Computed values

SnGe4Se4Te (R3m)
functional: HSE06
unit-cell volume (hexagonal axes): 751.3 Å³
number of formula units Z: 3

KBeAmF6 (No. 11)
functional: r2SCAN
unit-cell volume: 253.8 Å³
number of formula units Z: 2

Mg3Sc4Al (No. 123)
functional: optB86b-vdW
unit-cell volume: 174.0 Å³
number of formula units Z: 1
volume per atom: 21.74 Å³

C10H4N2S4 (No. 14)
functional: r2SCAN+rVV10
unit-cell volume (Z = 2): 538.8 Å³
volume per atom: 13.47 Å³

Hg2P3Cl (No. 15)
functional: r2SCAN+rVV10
unit-cell volume: 524.6 Å³
number of atoms in the cell: 24

RbLiCN2 (No. 129)
functional: r2SCAN+rVV10
unit-cell volume: 159.6 Å³
number of formula units Z: 2

3C-SiC (F-43m)
functional: non-SCC DFTB (tight binding)
unit-cell volume: 84.27 Å³
number of atoms in the cell: 8

β′-molybdic oxide
functional: r2SCAN
unit-cell volume: 428.8 Å³
number of atoms in the cell: 32

LaAgAl (No. 44)
functional: r2SCAN
unit-cell volume: 290.5 Å³
number of formula units Z: 4

Li3Ti2GeB3O12 (No. 82)
functional: r2SCAN
unit-cell volume (42 atoms): 439.7 Å³
volume per atom: 10.47 Å³

NaY3C (No. 164)
functional: r2SCAN+rVV10
unit-cell volume: 276.3 Å³
number of formula units Z: 2

CaPdAu4 (No. 38)
functional: PBEsol
unit-cell volume: 235.1 Å³
number of formula units Z: 2